Simulation summary

1. Pb$_{2}$SeTe (Pmn2$_{1}$): PBEsol volume of the unit cell 248.7 Å³, number of formula units Z 2, volume per atom 31.08 Å³